- Ru3Te2 (space group R32): mBEEF E_form 0.26 eV/atom